Computed values

compound & space group & case & theory & result \\
\hline
Ba2Pd6GeBi & C2/m, No. 12 & - & r²SCAN & Ba 5d contribution to N(EF) in states per eV per Ba atom 0.24; Pd 4d contribution to N(EF) in states per eV per Pd atom 0.27; Ge 4s contribution to N(EF) in states per eV per Ge atom 0.025; Ge 4p contribution to N(EF) in states per eV per Ge atom 0.59; Bi 6s contribution to N(EF) in states per eV per Bi atom 0.040; Bi 6p contribution to N(EF) in states per eV per Bi atom 0.69 \\
Ir-Cu compound IrCu2 & P-3m1, No. 164 & 193Ir Mössbauer parameters & r²SCAN & Ir IS vs. Ir metal 0.55 mm/s \\